- NdBi2O4Br in P4/mmm, No. 123, Mg dopant on a Nd site (Mg(Nd)), under the most favorable growth conditions for the defect: r²SCAN with HSE06 band edges (remark: further charges may be stable) formation energy at the VBM for charge state +2 1.06 eV, formation energy at the VBM for charge state +1 1.56 eV, formation energy at the VBM for charge state -1 2.75 eV
- Cu3POSe3 in Cm, No. 8, native Se interstitial (Se(i)), under the most favorable growth conditions for the defect: r²SCAN with HSE06 band edges formation energy at the VBM for charge state -2 3.91 eV
- WZ InP, Zn dopant on an In site (Zn(In)), under the most favorable growth conditions for the defect: r²SCAN+rVV10 with HSE06 band edges formation energy at the VBM for charge state 0 0.93 eV, formation energy at the VBM for charge state -1 0.99 eV
- ordered Sc0.25Al0.75N in Cm, No. 8, Zr dopant on a Sc site (Zr(Sc)), under the most favorable growth conditions for the defect: r²SCAN with HSE06 band edges (remark: further charges may be stable) formation energy at the VBM for charge state +1 -2.34 eV, formation energy at the VBM for charge state 0 1.72 eV, formation energy at the VBM for charge state -1 7.15 eV, formation energy at the VBM for charge state -2 12.47 eV
- BaNb2O6 in Pbam, No. 55, native O interstitial (O(i)), under the most favorable growth conditions for the defect: r²SCAN with HSE06 band edges formation energy at the VBM for charge state +1 1.40 eV, formation energy at the VBM for charge state 0 2.33 eV, formation energy at the VBM for charge state -1 4.67 eV, formation energy at the VBM for charge state -2 6.42 eV
- SrBiS2F in P4/nmm, S vacancy, site 2c at 0.25 0.25 0.81, in the growth that favours it most: r²SCAN+rVV10 with HSE06 band edges (remark: further charges may be stable; By its imaginary polar vibration the perfect crystal would distort at 0 K, and these numbers are for the undistorted form) formation energy at the VBM for charge state +2 -1.12 eV, formation energy at the VBM for charge state +1 0.09 eV, formation energy at the VBM for charge state 0 1.32 eV
- 3C-SiC in F-43m, No. 216, Ge dopant on a C site (Ge(C)), under the most favorable growth conditions for the defect: r²SCAN with HSE06 band edges (remark: further charges may be stable) formation energy at the VBM for charge state +1 3.52 eV, formation energy at the VBM for charge state 0 4.19 eV
- Cu2AlBS4 in I-4, Gd on Cu's site, site 2c at 0 0.5 0.25, in the growth that favours it most: r²SCAN with HSE06 band edges formation energy at the VBM for charge state +1 2.87 eV, formation energy at the VBM for charge state 0 5.09 eV, formation energy at the VBM for charge state -1 7.90 eV, formation energy at the VBM for charge state -2 10.74 eV
- ordered W0.5Mo0.5Se2 in Cmm2, No. 35, Nb dopant on a Mo site (Nb(Mo)), under the most favorable growth conditions for the defect: r²SCAN+rVV10 with HSE06 band edges formation energy at the VBM for charge state 0 0.29 eV, formation energy at the VBM for charge state -1 0.40 eV
- rhombohedral Bi2Se3, As dopant on a Se site (As(Se)), Wyckoff 6c, x = 0, y = 0, z = 0.21, in the chemical potential limit that most favors the defect: r²SCAN+rVV10 with HSE06 band edges (remark: further charges may be stable) formation energy at the VBM for charge state +1 0.89 eV, formation energy at the VBM for charge state -1 0.97 eV
- orthorhombic YF3, Mg dopant on an Y site (Mg(Y)), under the most favorable growth conditions for the defect: r²SCAN with HSE06 band edges (remark: further charges may be stable) formation energy at the VBM for charge state +1 2.33 eV, formation energy at the VBM for charge state 0 1.75 eV, formation energy at the VBM for charge state -1 4.34 eV
- AgIn3P2Se2 in P-4m2, N on Se's site, in the growth that favours it most: r²SCAN+rVV10 with HSE06 band edges formation energy at the VBM for charge state +1 3.71 eV, formation energy at the VBM for charge state 0 3.08 eV, formation energy at the VBM for charge state -1 3.73 eV
- ordered Mg0.75Zn0.25O in Pm-3m, No. 221, Li dopant on a Mg site (Li(Mg)), under the most favorable growth conditions for the defect: r²SCAN with HSE06 band edges formation energy at the VBM for charge state 0 1.40 eV, formation energy at the VBM for charge state -1 1.48 eV
- BaHf2O5 in C2/m, No. 12, Hf-on-Ba antisite (Hf(Ba)), 4i, frac. coords. 0.15 0 0.5, growth conditions minimizing the defect's E_form: r²SCAN with HSE06 band edges (remark: further charges may be stable) formation energy at the VBM for charge state +2 -7.15 eV, formation energy at the VBM for charge state +1 -2.89 eV
- Li3HoSb2 in P-3m1, No. 164, Te dopant on a Sb site (Te(Sb)), under the most favorable growth conditions for the defect: r²SCAN with HSE06 band edges formation energy at the VBM for charge state +1 0.19 eV, formation energy at the VBM for charge state 0 0.32 eV
- Rb2YScTe4 in P2/m, No. 10, Mn dopant on a Sc site (Mn(Sc)), under the most favorable growth conditions for the defect: r²SCAN+rVV10 with HSE06 band edges formation energy at the VBM for charge state -1 1.22 eV
- C6H3N2SBr in P-1, Br vacancy, in equilibrium with the phases into which the crystal would decompose: r²SCAN+rVV10 with HSE06 band edges (remark: further charges may be stable) formation energy at the VBM for charge state 0 2.38 eV, formation energy at the VBM for charge state -1 5.62 eV
- AgInW2O8 in P2/c, No. 13, interstitial H atom (H(i)), under the most favorable growth conditions for the defect: r²SCAN with HSE06 band edges formation energy at the VBM for charge state +1 -0.93 eV, formation energy at the VBM for charge state 0 1.87 eV, formation energy at the VBM for charge state -1 5.38 eV
- SrS3 in P-42_1m, No. 113, vacancy on the Sr sublattice (V(Sr)), under the most favorable growth conditions for the defect: r²SCAN with HSE06 band edges (remark: further charges may be stable) formation energy at the VBM for charge state 0 1.95 eV, formation energy at the VBM for charge state -2 3.02 eV
- ordered GaAs0.25P0.75 in P-43m, No. 215, vacancy on the P sublattice (V(P)), under the most favorable growth conditions for the defect: r²SCAN with HSE06 band edges formation energy at the VBM for charge state -3 7.36 eV
- delta-GaSe, Br dopant on a Se site (Br(Se)), 2a site, fractional coordinates 0, 0, 0.36, growth limit where the defect forms most readily: r²SCAN+rVV10 with HSE06 band edges formation energy at the VBM for charge state +1 0.14 eV, formation energy at the VBM for charge state 0 1.33 eV, formation energy at the VBM for charge state -1 2.59 eV
- roterbärite (BiCuPdSe3), Mg dopant on a Cu site (Mg(Cu)), under the most favorable growth conditions for the defect: r²SCAN with HSE06 band edges (remark: further charges may be stable) formation energy at the VBM for charge state +1 -0.05 eV, formation energy at the VBM for charge state 0 0.95 eV
- cristobalite-type BPO4 in I-4, Si on B's site, in the growth that favours it most: r²SCAN with HSE06 band edges formation energy at the VBM for charge state +1 -3.65 eV, formation energy at the VBM for charge state 0 3.62 eV, formation energy at the VBM for charge state -1 9.54 eV, formation energy at the VBM for charge state -2 17.86 eV, formation energy at the VBM for charge state -3 26.91 eV
- CuAl3P2Se2 in P-4m2, No. 115, Cu-on-Al antisite (Cu(Al)), Wyckoff position 1d (0, 0, 0.5), growth conditions most favorable for the defect: r²SCAN with HSE06 band edges (remark: further charges may be stable) formation energy at the VBM for charge state -2 2.73 eV
- chalcopyrite BeSiAs2 in I-42d, Al on Be's site, in the growth that favours it most: r²SCAN with HSE06 band edges formation energy at the VBM for charge state +1 -0.27 eV, formation energy at the VBM for charge state 0 1.35 eV
- Ga3O3(PO4) in R3m, No. 160, Sn dopant on a Ga site (Sn(Ga)), under the most favorable growth conditions for the defect: r²SCAN with HSE06 band edges formation energy at the VBM for charge state +1 -2.69 eV, formation energy at the VBM for charge state -1 7.00 eV
- As2Se3 in P-1, No. 2, vacancy on the Se sublattice (V(Se)), 2i, frac. coords. 0.32 0.78 0.89, growth conditions minimizing the defect's E_form: r²SCAN+rVV10 with HSE06 band edges (remark: further charges may be stable; From another starting structure this defect rearranged the whole cell, so a lower form exists, its energies are upper limits, and its levels may be wrong) formation energy at the VBM for charge state +1 1.11 eV, formation energy at the VBM for charge state 0 0.75 eV
- Y2Mo3O12 in Pba2, No. 32, native O interstitial (O(i)), under the most favorable growth conditions for the defect: r²SCAN with HSE06 band edges formation energy at the VBM for charge state +2 0.43 eV, formation energy at the VBM for charge state +1 0.95 eV, formation energy at the VBM for charge state 0 2.48 eV, formation energy at the VBM for charge state -1 5.60 eV, formation energy at the VBM for charge state -2 8.45 eV
- BaGa2Se4 in Cccm, No. 66, vanadium dopant on a Ga site, under the most favorable growth conditions for the defect: r²SCAN+rVV10 with HSE06 band edges formation energy at the VBM for charge state +2 -0.11 eV, formation energy at the VBM for charge state +1 -0.25 eV, formation energy at the VBM for charge state 0 0.58 eV, formation energy at the VBM for charge state -1 3.07 eV
- Ruddlesden-Popper Sr2HfO4 in I4/mmm, interstitial O, in the growth that favours it most: r²SCAN with HSE06 band edges (remark: further charges may be stable; The perfect crystal gains by a distortion that a defect or a carrier set off in another calculation, so it is probably unstable at 0 K, and these numbers are for the undistorted form) formation energy at the VBM for charge state -1 3.45 eV, formation energy at the VBM for charge state -2 5.73 eV
- Cu2HgGeSeS3 in Cm, No. 8, F dopant on a Se site (F(Se)), under the most favorable growth conditions for the defect: r²SCAN with HSE06 band edges (remark: further charges may be stable) formation energy at the VBM for charge state +1 0.34 eV, formation energy at the VBM for charge state -1 2.09 eV, formation energy at the VBM for charge state -2 3.41 eV, formation energy at the VBM for charge state -3 4.91 eV
- anti-Ruddlesden-Popper Ca4Sb2O in I4/mmm, No. 139, N dopant on an O site (N(O)), under the most favorable growth conditions for the defect: r²SCAN+rVV10 with HSE06 band edges formation energy at the VBM for charge state 0 0.51 eV, formation energy at the VBM for charge state -1 0.53 eV